Simulation summary

compound & space group & system & functional & magnetic ions' share of the states at the poorer edge of the gap by DMFT, taken as 0 if there is no gap or a wide band sets it [%] \\
\hline
Ni$_9$Rh$_4$In$_3$ & P$\bar{4}$3m & double counting: fixed, bands: r2scan, kelvin: 600 & r²SCAN+DMFT at 600 K with a fixed double counting & 0.00 \\
CuV$_2$Se$_4$ & Fd$\bar{3}$m & double counting: fixed, kelvin: 600 & PBEsol+DMFT at 600 K with a fixed double counting & 0.00 \\
Ac$_2$CoN$_2$ & I4/mmm & j: 0.44, double counting: following, bands: r2scan, kelvin: 600 & r²SCAN+DMFT at 600 K with J = 0.44 eV & 0.00 \\
CrCoP & Pnma & double counting: fixed, kelvin: 600 & PBEsol+DMFT at 600 K with a fixed double counting & 0.00 \\